## Cu5Al2Te7 [C2]
r2SCAN+rVV10 results
Vzz at the Al nucleus: 0.61 ×10²¹ V/m²
aluminum electric field gradient (EFG) asymmetry parameter: 0.27
magnitude of the Al quadrupole coupling constant: 2.15 MHz
highest ν_NQR(Al): 0.637 MHz

## MnP-type ruthenium monoarsenide
DFT-r2SCAN results
Vzz at the Ru nucleus: 6.59 ×10²¹ V/m²
ruthenium electric field gradient (EFG) asymmetry parameter: 0.69
magnitude of the Ru quadrupole coupling constant: 73.3 MHz
highest ν_NQR(Ru): 20.4 MHz
Vzz at the As nucleus: -11.0 ×10²¹ V/m²
arsenic electric field gradient (EFG) asymmetry parameter: 0.34

## Sr3Pd2Al3 [Pnma]
DFT-r2SCAN results
Vzz at the Pd nucleus: -5.43 ×10²¹ V/m²
palladium electric field gradient (EFG) asymmetry parameter: 0.44
magnitude of the Pd quadrupole coupling constant: 86.7 MHz
highest ν_NQR(Pd): 25.1 MHz

## Ag3SnTe4 [I-42m]
r2SCAN+rVV10 results
Vzz at the Sn nucleus: -0.22 ×10²¹ V/m²
tin electric field gradient (EFG) asymmetry parameter: 0.00
Vzz at the Te nucleus: 38.4 ×10²¹ V/m²
tellurium electric field gradient (EFG) asymmetry parameter: 0.01

## CsNbS3 [P21/m]
r2SCAN+rVV10 results
Vzz at the Cs nucleus: 4.19 ×10²¹ V/m²
cesium electric field gradient (EFG) asymmetry parameter: 0.43
magnitude of the Cs quadrupole coupling constant: 0.348 MHz
highest ν_NQR(Cs): 0.073 MHz
Vzz at the Nb nucleus: 4.02 ×10²¹ V/m²
niobium electric field gradient (EFG) asymmetry parameter: 0.75

## Au7In2SnSb2 [C2/m]
DFT-r2SCAN results
Vzz at the Sb nucleus: 10.9 ×10²¹ V/m²
antimony electric field gradient (EFG) asymmetry parameter: 0.49
magnitude of the Sb quadrupole coupling constant: 143 MHz
highest ν_NQR(Sb): 41.0 MHz

## NH4Li2Be2F7 [Pnma]
DFT-r2SCAN results
Vzz at the Li nucleus: -0.066 ×10²¹ V/m²
lithium electric field gradient (EFG) asymmetry parameter: 0.49
magnitude of the Li quadrupole coupling constant: 0.064 MHz
highest ν_NQR(Li): 0.033 MHz
Vzz at the Be nucleus: 0.162 ×10²¹ V/m²
beryllium electric field gradient (EFG) asymmetry parameter: 0.70

## Hf2CuAl3 [P63/mmc]
DFT-r2SCAN results
Vzz at the Hf nucleus: -3.24 ×10²¹ V/m²
hafnium electric field gradient (EFG) asymmetry parameter: 0.00
magnitude of the Hf quadrupole coupling constant: 264 MHz
highest ν_NQR(Hf): 56.7 MHz
Vzz at the Cu nucleus: 2.92 ×10²¹ V/m²
copper electric field gradient (EFG) asymmetry parameter: 0.00